First-principles data

Within r2SCAN meta-GGA, Ca4PdZn3 (Pmm2, orthorhombic) is found to have an incompressibility of 38 GPa.
Within r2SCAN+rVV10, cubic BAs(110) on a cubic GaAs(100) substrate, fit 2 is found to have a shortest nearest-neighbour distance across the interface of 2.03 angstrom and an interfacial dipole of -0.125 eV.
AsP3Te6 (Pm, monoclinic) was studied in rVV10, where its Voigt–Reuss–Hill shear modulus equals 15.52 GPa, its Hill-averaged Young's modulus equals 39.71 GPa and its Hill-averaged Poisson ratio equals 0.280.
Within r2SCAN on a learned potential's paths, V_{N} migration in Mo3N2 (R-3m, rhombohedral) (path: the easiest) is found to have a migration energy ΔEm of 2.42 eV.
Within RPA, rutile-type ZnF2 (r2SCAN-optimized structure) is found to have a formation energy per atom of -2.6 eV atom⁻¹. Experiment gives it a formation enthalpy of -764.4 kJ/mol (298 K, fluorine bomb calorimetry).
Sr4GaNbO8 (P21/c) was studied in r2SCAN shifted to the HSE06 gap, where its E_onset (direct absorption, α = 1/μm) equals 4.91 eV, its calculated absorption onset relative to the band gap equals 0.16 eV, its E_onset (direct absorption, α = 10/μm) equals 5.31 eV, its direct absorption coefficient at 589 nm equals 0.00 per μm and its ideal PCE at 0.5 μm absorber thickness (direct transitions only) equals 0.0 %.
Within r2SCAN+rVV10, cubic GaN(110) on an orthorhombic BaTiO3(010) substrate is found to have a W_sep of 1.27 J/m^2, a shortest nearest-neighbour distance across the interface of 1.91 angstrom and an interfacial dipole of 1.39 eV.
Within r2SCAN meta-GGA, K2NaRuF6 (P21/c) is found to have a F_vib including zero-point energy at 50 K of 43 meV/atom, a F_vib including zero-point energy at 100 K of 39 meV/atom, a F_vib including zero-point energy at 200 K of 23 meV/atom, a F_vib including zero-point energy at 298 K of -3 meV/atom, a F_vib including zero-point energy at 600 K of -123 meV/atom and a F_vib including zero-point energy at 1000 K of -341 meV/atom.
Within r2SCAN meta-GGA, Sc3Zr3PdTe2 (P-62m, hexagonal) is found to have a principal EFG component Vzz at the Te site of -8.17 ×10²¹ V/m² and an asymmetry parameter of the electric field gradient at Te of 0.00.
Co5Ni2In11 (P1, triclinic) was studied in DFT-LDA (remark: the magnetic order is undecided), where its maximum local moment m_max equals 1.00 μB, its saturation magnetisation μ_0M_s equals 0.00 T, its magnitude of the spin polarization at the Fermi level equals 0.00 % and its energy gain of the FM state over the most stable alternative spin configuration equals -1 meV per magnetic atom.
Sr2Co3Ge (R-3m, rhombohedral) was studied in DFT (PBEsol), where its formation energy per atom equals 0.1 eV atom⁻¹.
Mg3Ga6Al (Immm, orthorhombic) was studied in r2SCAN meta-GGA, where its unscreened Drude plasma energy equals 6.66 eV, its lowest unscreened intraband plasma energy over electric-field directions equals 5.36 eV, its energy of the lowest plasmon mode equals 13.60 eV, its −Re(ε)/Im(ε) at a wavelength of 633 nm equals 0.75, its solar absorptance of an opaque sample equals 21 % and its visible light transmittance of a 10 nm film equals 9 %.